Within r2SCAN+rVV10, BaAg2GeTe4 (I222) is found to have a volume of the unit cell (16 atoms) of 511.4 Å³ and a volume per atom of 31.96 Å³. TiNbMo2O6 (R3) was studied in DFT-PBEsol (remark: doubtful), where its volume of the unit cell (hexagonal axes, Z = 3) equals 319.1 Å³. CaSnO3 (R-3) was studied in rigid-ion Morse (force field), where its volume of the unit cell (hexagonal axes) equals 401.2 Å³ and its number of formula units Z equals 6. GeSiO4 (Cmmm) was studied in DFT-PBE, where its volume of the unit cell equals 107.2 Å³, its number of formula units Z equals 2 and its volume per atom equals 8.933 Å³. Within optB88-vdW, intermetallic Pd4Au (C2/m) is found to have a volume of the unit cell of 158.9 Å³, a number of formula units Z of 2 and a volume per atom of 15.89 Å³. Within r2SCAN+D3(BJ), Hf2TaS3Se3 (R3) is found to have a volume of the unit cell (hexagonal axes) of 607.7 Å³ and a number of formula units Z of 3. UOCl3 (Cmcm) was studied in r2SCAN+rVV10, where its volume of the unit cell (Z = 4) equals 505.0 Å³. Within DFT-PBE, cesium chromium tin chloride (Cs2CrSnCl6) (Fm-3m) is found to have a volume of the unit cell of 1216 Å³, a number of atoms in the cell of 40 and a volume per atom of 30.41 Å³. wurtzite InP (P6_3mc) was studied in DFT (LDA), where its volume of the unit cell equals 98.45 Å³, its number of atoms in the cell equals 4 and its volume per atom equals 24.61 Å³. cobalt aluminum silicide (Co4Al5Si) (C2/m) was studied in DFT-r2SCAN, where its volume of the unit cell (Z = 2) equals 259.0 Å³. Within PET-OMat-S (machine-learned potential), In2GaN3 (P3m1) is found to have a volume of the unit cell (Z = 1) of 87.90 Å³ and a volume per atom of 14.65 Å³. TaTiO4 (Cmmm) was studied in MACE-MPA-0 (machine-learned potential), where its volume of the unit cell equals 137.1 Å³ and its number of formula units Z equals 2. Within PBE+D3(BJ), CaTe3 (P4/mmm) is found to have a volume of the unit cell of 127.1 Å³ and a number of formula units Z of 1. Within DFT-PBE, BaInSi (P3m1) is found to have a volume of the unit cell of 93.30 Å³, a number of formula units Z of 1 and a volume per atom of 31.10 Å³. hafnium tungsten oxide (HfWO5) (Pm) was studied in PET-OMat-S (machine-learned potential), where its volume of the unit cell equals 100.0 Å³ and its number of atoms in the cell equals 7. magnesium zinc oxide (Mg2ZnO3) (I4/mmm) was studied in PBE+D3(BJ), where its volume of the unit cell (Z = 2) equals 114.2 Å³. V2Nb2MoWP6 (R3) was studied in OFR2, where its volume of the unit cell (hexagonal axes) equals 521.3 Å³, its number of atoms in the cell equals 36 and its volume per atom equals 14.48 Å³. ordered ZnTe0.125Se0.875 (F-43m) was studied in DFT-r2SCAN, where its volume of the unit cell equals 1501 Å³ and its number of atoms in the cell equals 64. Os4Si3Ge (R3) was studied in DFT-PBEsol, where its volume of the unit cell (hexagonal axes) equals 328.7 Å³ and its number of formula units Z equals 3. Within PET-MAD-S 1.6 (machine-learned potential), YSeF (P-6m2) is found to have a volume of the unit cell (3 atoms) of 54.99 Å³. Within PET-OMat-S (machine-learned potential), NaTl-type LiZn (Fd-3m) is found to have a volume of the unit cell (Z = 8) of 233.3 Å³. ScYAlN3 (P3m1) was studied in DFT-PBEsol, where its volume of the unit cell equals 67.48 Å³ and its number of atoms in the cell equals 6. Within DFT-PBEsol, 2H delafossite CuInO2 is found to have a volume of the unit cell of 109.1 Å³, a number of atoms in the cell of 8 and a volume per atom of 13.64 Å³. Within DFT-PBEsol, antifluorite Rb2O is found to have a volume of the unit cell (12 atoms) of 299.6 Å³ and a volume per atom of 24.97 Å³.